Computed values

Y4CNSe2 (#10)
functional: DFT (LDA)
N(E) within ~0.4 eV of EF: 0.251 states/eV per atom

V4Ir5Al (P4/mmm)
functional: DFT-r2SCAN
D(EF) with spin-orbit interaction: 0.64 per eV per atom
cohesive energy including spin-orbit coupling: 6.05 eV per atom